First-principles data

With DFT-HSE06, we obtain for O6Pt2V (C2/m) (temperature: 300) (remark: without scattering by spins) a κ_L,avg (300 K, isotopically pure, BTE, HSE06) of 38.50 W/m-K.